Simulation summary

r2SCAN gives orthorhombic Mo₂BC (space group Cmcm) a total spin moment of 0.00 μB/formula unit.

PBE gives tetragonal Ti₂NbCu (space group P4/mmm) a total spin moment of 0.00 μB/formula unit.